Computed values

optPBE-vdW run on Hf3Co3Cu4 (space group P3m1) (remark: another spin order may be lower) finished: net magnetic moment = 4.90 μB/formula unit
r2SCAN meta-GGA run on hafnium selenite (Hf(SeO3)2) (space group Pa-3) finished: net magnetic moment = 0.00 μB/formula unit
r2SCAN meta-GGA run on MgAu5Ga (space group P4/mmm) finished: net magnetic moment = 0.00 μB/formula unit
r2SCAN meta-GGA run on Fe3Ni (space group P4/mmm) finished: net magnetic moment = 9.05 μB/formula unit
r2SCAN+rVV10 run on AgBeF3 (space group Cmc21) finished: net magnetic moment = 0.00 μB/formula unit
r2SCAN meta-GGA run on BeZnSn2As4 (space group I-4) finished: net magnetic moment = 0.00 μB/formula unit
revPBE run on MnZnTe2 (space group P-4m2) finished: net magnetic moment = 0.00 μB/formula unit
r2SCAN+U run on ZnMnSi2O6 (space group C2/c) finished: net magnetic moment = 0.00 μB/formula unit
DFT (PBE) run on Er2Ir6B (space group Cm) (remark: 4f moments left out) finished: net magnetic moment = 0.00 μB/formula unit
r2SCAN meta-GGA run on Ti2CN (space group R-3m) finished: net magnetic moment = 0.00 μB/formula unit
r2SCAN meta-GGA run on Mg7Ga4 (space group P-6m2) finished: net magnetic moment = 0.00 μB/formula unit
r2SCAN+U run on SmAg7Mn7InF48 (space group P1) (remark: 4f moments left out) finished: net magnetic moment = 14.00 μB/formula unit